{"compound": "Ba₄Au", "space_group": "Pm3̄m", "system": "197Au Mössbauer parameters", "method": "r2SCAN", "gold quadrupole splitting Δ [mm/s]": 0.00}